Task: estimate the DFT (r2SCAN) result for ThPaN2 (thorium protactinium nitride) [P4/mmm].
Answer: volume of the unit cell 64.64 Å³ and number of formula units Z 1